According to r²SCAN+rVV10, Rb$_2$SeBr$_2$Cl$_4$ (space group I4/mmm, #139) has a principal EFG component V$_{zz}$ at the Rb site of 0.50 ×10²¹ V/m², a η of the EFG at Rb of 0.00, a Rb NQCC (absolute value) of 1.62 MHz, a max. NQR freq. (Rb) of 0.810 MHz, a principal EFG component V$_{zz}$ at the Se site of -8.24 ×10²¹ V/m² and a η of the EFG at Se of 0.00.

At the r²SCAN+rVV10 level, a TiN(001) coating on InTaO$_4$(010) (remark: this method failed a lab check: a work of adhesion's change between two substrates) shows an ideal work of separation of 1.52 J/m², a work of adhesion W$_{ad}$ (at most 2γ_metal) of 1.52 J/m² and a contact angle (CA) of 98.5 degrees.

At the r²SCAN+rVV10 level, La5AuTe4 (space group I4/m, no. 87) shows an electron occupation of the 5s subshell per tellurium atom of 1.6, a centroid of the occupied Te 5s PDOS (E$_F$ = 0) of -12.02 eV, an electron occupation of the 5p subshell per tellurium atom of 4.4 and a centroid of the occupied Te 5p PDOS (E$_F$ = 0) of -3.75 eV.

According to hybrid DFT (HSE06), InAlSe3 (space group C2/m) has a computed energy band gap of 1.66 eV.